formula; symmetry; functional; remark; result
tetragonal TlNiFeS2; I-4m2, No. 119; DFT-LDA; not the ground state; net magnetic moment 2.03 μB per formula unit
C14 Laves phase Fe2Ti; -; GGA-PBEsol; -; total spin moment 1.07 μB/formula unit
hexagonal RhCo; P-6m2, No. 187; PW91; -; total spin moment per formula unit 2.42 μB
monoclinic V2F7; C2/c, No. 15; r²SCAN+U; -; total spin moment per formula unit 0.00 μB
tetragonal Ir2NiV; P4/mmm, No. 123; r²SCAN; -; net magnetic moment per formula unit 0.4 μB
tetragonal CsI2F3; I4/mmm, No. 139; r²SCAN+rVV10; -; total magnetic moment per formula unit 0.00 μB
cubic AlCoTi2; F-43m, No. 216; TASK; "doubtful; another spin order may be lower"; net magnetic moment 2.06 μB/formula unit
hexagonal As2S3; P63cm, No. 185; r²SCAN+rVV10; -; total magnetic moment per formula unit 0.00 μB